DFT results

* Ag3HgCl6 (P21/c): r2SCAN+rVV10 distance to the convex hull 41 meV atom⁻¹, cohesive energy (E_coh) 2.49 eV per atom, Fermi-level density of states 0.55 per eV per atom, unenhanced Sommerfeld coefficient γ 13.0 mJ/(mol K²), ρ 5.37 g/cc, E_form (SOC) -0.670 eV per atom
* ordered Sc2Te2.5S0.5 (C2/m): r2SCAN+rVV10 50 K vibrational entropy 25.5 J/(mol K), 100 K vibrational entropy 72.5 J/(mol K), 200 K vibrational entropy 143.0 J/(mol K), 298 K vibrational entropy 189.5 J/(mol K), 600 K vibrational entropy 274.5 J/(mol K), 1000 K vibrational entropy 338.0 J/(mol K)
* NaNbSe2 (P63/mmc): r²SCAN constant-volume heat capacity (Cv, 50 K) 22.0 J/(mol K), constant-volume heat capacity (Cv, 100 K) 58.8 J/(mol K), constant-volume heat capacity (Cv, 200 K) 86.0 J/(mol K), constant-volume heat capacity (Cv, 298 K) 93.2 J/(mol K), constant-volume heat capacity (Cv, 600 K) 98.0 J/(mol K), constant-volume heat capacity (Cv, 1000 K) 99.2 J/(mol K)
* NbMoGaC (P-3m1): r²SCAN distance to the convex hull 52 meV atom⁻¹, cohesive energy (E_coh) 6.00 eV per atom, Fermi-level density of states 0.46 per eV per atom, unenhanced Sommerfeld coefficient γ 4.36 mJ/(mol K²), ρ 8.12 g/cc